DFT results

r²SCAN predicts that a neutral missing Ni atom (VNi) in RhCoNiAl in I-4m2, No. 119 (32-atom supercell) has a mean outward NN displacement Δr around the defect of -0.004 Å and a largest displacement of a host atom of 0.028 Å.

r²SCAN gives a neutral missing La atom (VLa) (next to 5 Ga and 2 Sn) in La4Ga3Sn in Pmm2, No. 25 (32-atom supercell) a mean outward NN displacement Δr around the defect of 0.066 Å and a largest displacement of a host atom of 0.222 Å.

r²SCAN gives a neutral O vacancy (site 1 of 4) in SnSi3O8 in C2 (24-atom cell) a mean outward NN displacement Δr around the defect of -0.317 Å and a largest displacement of a host atom of 0.761 Å.

r²SCAN gives a neutral Sn-on-Rh antisite defect (SnRh) in RhPtPdSn in Pmmm, No. 47 (32-atom supercell) a mean outward NN displacement Δr around the defect of 0.025 Å and a largest displacement of a host atom of 0.182 Å.

r²SCAN predicts that a neutral missing P atom (VP) (next to 3 Pt) in La2PtPdP2 in P-6m2, No. 187 (24-atom supercell) has a mean outward NN displacement Δr around the defect of 0.192 Å and a largest displacement of a host atom of 0.192 Å.

r²SCAN gives a neutral Ga-on-Sc antisite defect (GaSc) in ScGaN2 in R-3m, No. 166 (28-atom supercell) a mean outward NN displacement Δr around the defect of -0.055 Å and a largest displacement of a host atom of 0.064 Å.

r²SCAN predicts that a neutral missing Pt atom (VPt) (site 1 of 3) in Yb3Pt4 in R-3, No. 148 (28-atom supercell) has a mean outward NN displacement Δr around the defect of -0.021 Å and a largest displacement of a host atom of 0.059 Å.